First-principles data

formula	symmetry	functional	result
FeP	I4/mmm, No. 139	LDA+U	unit cell volume 55.97 Å³; number of atoms in the cell 4; volume per atom 13.99 Å³
Hf$_{6}$PtAl$_{2}$	P$\bar{6}$2m, No. 189	DFT (r2SCAN)	unit cell volume 181.3 Å³; number of formula units Z 1
YIrAl	P$\bar{6}$2m, No. 189	hybrid DFT (HSE06)	unit cell volume (9 atoms) 171.1 Å³; volume per atom 19.01 Å³
YNi$_{3}$Si$_{2}$	P6/mmm, No. 191	PBEsol+U	unit cell volume (Z = 1) 81.36 Å³; volume per atom 13.56 Å³
NiBe$_{4}$Al	F$\bar{4}$3m, No. 216	DFT (r2SCAN)	unit cell volume 216.0 Å³; number of atoms in the cell 24
BaSn	P6$_{3}$/mmc, No. 194	optPBE-vdW	unit cell volume 176.4 Å³; number of formula units Z 2
PdNi$_{5}$Se$_{8}$	F$\bar{4}$3m, No. 216	DFT (r2SCAN)	unit cell volume (56 atoms) 1012 Å³
Dy$_{2}$Cd$_{7}$	P$\bar{3}$m1, No. 164	DFT (r2SCAN)	unit cell volume 203.0 Å³; number of formula units Z 1
ZrWB$_{4}$	P$\bar{6}$m2, No. 187	DFT (PBE)	unit cell volume (12 atoms) 121.6 Å³
Mn$_{2}$PN$_{3}$	P1, No. 1	r2SCAN+rVV10	unit cell volume (18 atoms) 203.0 Å³
SrW2O7	Cmc21	DFT (r2SCAN)	unit cell volume (40 atoms) 545.6 Å³
RbLaSTe	R3m, No. 160	DFT (PBEsol)	unit cell volume (hexagonal axes, Z = 3) 411.0 Å³
LaIrSn	P$\bar{6}$2m, No. 189	DFT (r2SCAN)	unit cell volume 207.5 Å³; number of formula units Z 3
Cd$_{5}$S$_{4}$Se	R3m, No. 160	DFT (r2SCAN)	unit cell volume (hexagonal axes) 781.4 Å³; number of formula units Z 3
Rh$_{2}$Au	P$\bar{3}$m1, No. 164	r2SCAN-L	unit cell volume (Z = 1) 46.15 Å³
NaCrS$_{2}$	P$\bar{3}$m1, No. 164	DFT-LDA	unit cell volume (4 atoms) 67.57 Å³